YSbSe [P4/nmm, tetragonal]
functional: r2SCAN meta-GGA
shear modulus G: 41 GPa
Young's modulus: 103 GPa